First-principles data

triplite lithium copper fluorosulfate by r2SCAN+U -> total magnetic moment per atom 0.0 μB/atom
Ag₂TiSnO₆ (silver titanium tin oxide) (P2) by r2SCAN+rVV10 -> total magnetic moment per atom 0.0 μB/atom
Ti2NbPt3Al2Ge (Imm2) by r2SCAN (remark: the magnetic order is undecided) -> total magnetic moment per atom 0.1 μB/atom
GdAl₂₂O₃₄ (gadolinium aluminum oxide) (P-1) by r2SCAN -> total magnetic moment per atom 0.0 μB/atom
CuGa2Si2N5 (Cmc21) by r2SCAN -> total magnetic moment per atom 0.0 μB/atom
Co-Ru-Ir compound CoRu₂Ir₉ (P4/mmm) by r2SCAN -> total magnetic moment per atom 0.0 μB/atom
Sn(SCN)F (Pnma) by rev-vdW-DF2 -> total magnetic moment per atom 0.0 μB/atom
CrNi5Rh6 (Cmmm) by r2SCAN -> total magnetic moment per atom 0.5 μB/atom
U₄C₂N (R-3m) by r2SCAN -> total magnetic moment per atom 0.0 μB/atom
CrPd2Ag (P4/mmm) by r2SCAN -> total magnetic moment per atom 0.0 μB/atom
Ta3Nb2Fe (Cmmm), spins alternating (001) planes by PBEsol -> total magnetic moment per atom 0.0 μB/atom
V12Au3Ge (Pmmm) by r2SCAN -> total magnetic moment per atom 0.0 μB/atom
AlB2-type manganese diboride (P6/mmm) by r2SCAN -> total magnetic moment per atom 0.0 μB/atom [experiment: saturation moment per atom = 0.0833 μB (AlB2 type, bulk magnetic measurements)]
NiGe₃S₄ (Pmmm) by r2SCAN -> total magnetic moment per atom 0.2 μB/atom
PbFe₄As₁₀O₂₂ (P-1) by r2SCAN+U+rVV10 -> total magnetic moment per atom 0.0 μB/atom
KEuGeS₄ (P2₁) by PBEsol -> total magnetic moment per atom 0.9 μB/atom